DFT results

crystal  symmetry  system  method  remark  result
Na2Ca3B5O18S2H2Cl  C2/c, #15  Cl vacancy  r2SCAN with HSE06 band edges  -  (+/-) CTL above the VBM 5.00 eV; (+/-) CTL below the CBM 2.50 eV
HfSiO4  I41/amd  Ti on Hf's site next to a vacancy of O  PBE0  some electrons of Ti_Hf–v_O(-3) may be the host's own  (2-/3-) CTL above the VBM 7.35 eV